DFT results

Calculations on Zn4PSeSCl (No. 59) with HSE06 yield a cell volume V (Z = 2) of 351.4 Å³ and a volume per atom of 21.96 Å³.
Calculations on SrCo6As4 (P-6m2) with GGA-PBE yield a cell volume V (Z = 1) of 151.5 Å³.